Q: What does hybrid DFT (HSE06) give for a complex of a substitutional magnesium impurity at the hafnium site and a lithium interstitial defect (Mg_Hf–Li_i) in monoclinic hafnium oxide (remark: some electrons of Li_i(-1) may be the host's own)?
A: The association energy (energy released on pairing) for Fermi energy at the conduction band edge is 0.71 eV.

Task: estimate the hybrid DFT (HSE06) result for a complex of a substitutional lanthanum impurity at the hafnium site and a substitutional tungsten impurity at the hafnium site (LaHf–WHf) in HZO (space group Pc) (an ordered alloy) (remark: some electrons of La_Hf–W_Hf(-4) may be the host's own; some electrons of W_Hf(-3) may be the host's own).
Answer: association energy (energy released on pairing) for La_Hf¹⁻ + W_Hf³⁻ → (La_Hf-W_Hf)⁴⁻ -0.01 eV